Computed values

orthorhombic FeCo (space group #74) was studied in DFT-r2SCAN, where its E_f equals -0.17 eV per atom.